Computed values

formula	symmetry	method	remark	net magnetic moment [μB/formula unit]
MoSc2O6	P321	r2SCAN	-	0.00
Sc2Ba2O5	Ima2	PBE0	-	0.00
CrTlLi2F6	C2/c	r²SCAN+U	-	3.0
Fe3Sr3SbSi2O14	P321	r²SCAN+U+rVV10	the magnetic order is undecided	5.00
AlTi2	P-6m2	r2SCAN	-	0.85
CsTa2WTeSe3S2	Pmm2	r2SCAN	-	0.00
Be4FeSi	F-43m	r2SCAN	-	0.00
Li3PrBi2	P-3m1	r2SCAN	4f moments left out	0.00
MoTiSr2S6	I4/m	PW91	another spin order may be lower	1.05
RaZr2O5	C2/m	r2SCAN	-	0.00
RbAg2PO4	I-42m	r2SCAN	-	0.00
Na26InNb7O32	P1	r2SCAN	-	0.00
Bi3Rh4Nb4Sb	P-43m	optB88-vdW	-	0.00
PaCrO4	Pbcn	r²SCAN+U	-	0.00
CrCs2F5	P4/mmm	r2SCAN	-	0.00
rock-salt RbF	-	r²SCAN+rVV10	-	0.00
Co2F5	C2/c	r²SCAN+U	-	0.00
MoSi2O7	I2_12_12_1	r²SCAN+rVV10	-	0.00
Pb2Hg2AuNa3	C2/m	r2SCAN	-	0.00
PtNiCo6	C2/m	r2SCAN	-	12.41
IrMn3Sc2	P6_3/mmc	r2SCAN	-	2.45
Bi4AuRb3	P-4m2	PBE	-	0.00
Ni5Fe2Cr	I4/mmm	PBEsol	doubtful	5.27
Al2Ir2Nd	P4/nmm	r2SCAN	4f moments left out	0.00